Calculations on Sr2SeSO2 in #8 with DFT (PBEsol) (remark: doubtful: the cells may differ in a second way, such as a distortion that only some of them made, so their differences needn't come from the stated change) yield a conventional cell volume of 253.7 Å³ and a number of formula units Z of 2. Calculations on RbBe4As3 in #123 with HSE06 hybrid DFT yield a conventional cell volume of 143.6 Å³, a number of formula units Z of 1 and a volume per atom of 17.95 Å³. Calculations on Na2CdSn in #194 with optB86b-vdW yield a conventional cell volume (8 atoms) of 218.1 Å³. Calculations on Mg5Y in #10 with HSE03 yield a conventional cell volume of 147.9 Å³ and a number of formula units Z of 1.